Calculated properties

r2SCAN+rVV10 run on Mg1 Pd2 V4 [No. 139] finished: formation enthalpy = -0.29 eV atom⁻¹
HSE06 run on Ag2 Cd1 Ge1 Se2 Te2 [No. 5] finished: formation enthalpy = -0.33 eV atom⁻¹
r2SCAN+U run on Cl6 Cs2 Np1 Rb1 [No. 14] finished: formation enthalpy = -2.36 eV atom⁻¹
WC run on Ta4Nb2Mo3W3 [R-3m], 1 + 1 superlattice (remark: doubtful: it includes the strain energy of another functional's geometry) finished: formation enthalpy = 0.07 eV atom⁻¹
r2SCAN run on BaLaNi2As2 [P-3m1] finished: formation enthalpy = -1.01 eV atom⁻¹
r2SCAN run on Cu3 Ge4 Pd1 Sr2 [No. 115] finished: formation enthalpy = -0.44 eV atom⁻¹
r2SCAN run on Al1 F8 Sb1 [No. 15] finished: formation enthalpy = -2.95 eV atom⁻¹
r2SCAN run on Ge4 K1 Pt4 [No. 97] finished: formation enthalpy = -0.51 eV atom⁻¹
PBEsol run on ordered Sc0.5In0.5N [No. 26] finished: formation enthalpy = -0.87 eV atom⁻¹
PBEsol run on Bi2 Mg2 Sr1 [No. 139] finished: formation enthalpy = -0.54 eV atom⁻¹
r2SCAN run on Ge1 Ni2 [No. 194] finished: formation enthalpy = -0.23 eV atom⁻¹; vs experimental value: Ge1 Ni2 (Pnma): formation enthalpy = -26.3 kcal/mol (298 K)
r2SCAN+D4 run on As8 Se3 [No. 166] finished: formation enthalpy = -0.04 eV atom⁻¹